formula; space group; system; functional; result
Pm-3m YPt3(100) on Im-3m Mo(100); -; -; r2SCAN+rVV10; "work of separation 4.73 J/m²; shortest distance across 2.51 Å"
Au6GeBi2; P-3m1; -; DFT (r2SCAN); states at the Fermi level 0.34 per eV per atom
Sn4S3Te; Amm2; -; DFT (r2SCAN); volume 27.2 Å³/atom
AuIn₂Li₈; R3̄m; -; DFT (r2SCAN); "mean Bader basin volume (Li) 4.0 Å³; mean Bader basin volume (Au) 53.7 Å³; mean Bader basin volume (In) 52.3 Å³"
F-43m AlP(100) on Pnma Sr2Sn(001); -; -; r2SCAN+rVV10; "work of separation 1.32 J/m²; shortest distance across 2.56 Å; interface dipole 1.83 eV"
ordered Cs₀.₅K₀.₅GaBr₄; R3̄; -; r2SCAN+rVV10 shifted to the HSE06 gap; "refractive index at long wavelengths 1.76; electronic permittivity 3.09; refractive index at 589 nm 1.79; birefringence at long wavelengths 0.007; birefringence at 589 nm 0.009; Abbe number 32"
AlFe₂Nd; Pmma; -; r2SCAN+rVV10; bulk modulus 85 GPa
Hf₂MgSc₃; P4/mmm; -; DFT (r2SCAN); "interband ε2 (3 eV) 10; interband ε2 (5 eV) 6.3"
Zn₀.₃₇₅Mg₀.₆₂₅TiO₃; R3̄; random substitutional alloy; hybrid DFT (HSE06); "theoretical band gap with spin-orbit coupling 4.95 eV; theoretical least direct gap 5.03 eV; theoretical gap bowing 0.77 eV"
AlCdZr₂; P4/mmm; -; DFT (r2SCAN); "shear modulus 38 GPa; Young's modulus 101 GPa"
Hf₃Si₂; P4/mbm; -; DFT (r2SCAN); "elastic constant (C11) 315 GPa; elastic constant (C12) 62.7 GPa; elastic constant (C13) 97.5 GPa; elastic constant (C33) 214 GPa; elastic constant (C44) 125 GPa; elastic constant (C66) 95.5 GPa"
AlHg₂KTe₄; I222; -; DFT (r2SCAN); formation energy -0.57 eV/atom